At the r2SCAN level, Mg1 Nb2 Ni9 (space group P4/mmm) shows a real part of the dielectric function at 633 nm of 0.57 and an ε″(633 nm) of 43.
At the r2SCAN level, Cd1 Pb1 Yb1 (space group P-62m) shows a real part of the dielectric function at 633 nm of 3.6 and an ε″(633 nm) of 32.
At the r2SCAN level, Au2 Ca1 Mg5 (space group Immm) shows a real part of the dielectric function at 633 nm of -17 and an ε″(633 nm) of 12.
At the r2SCAN level, In2 Sc1 Y2 (space group P4/mbm) shows a real part of the dielectric function at 633 nm of -2.6 and an ε″(633 nm) of 8.8.
According to r2SCAN, Ca2 Ge1 Ni3 Sn1 (space group Pmma) has a real part of the dielectric function at 633 nm of -4.7 and an ε″(633 nm) of 15.
According to r2SCAN, Ca1 La4 Pt4 (space group I4/m) has a real part of the dielectric function at 633 nm of -7.8 and an ε″(633 nm) of 12.
At the r2SCAN level, In1 Pd2 Sc6 (space group Immm) shows a real part of the dielectric function at 633 nm of -4.8 and an ε″(633 nm) of 18.
According to r2SCAN+rVV10, Ag4Te2SeS5 (space group Amm2) has a real part of the dielectric function at 633 nm of 6.7 and an ε″(633 nm) of 9.8.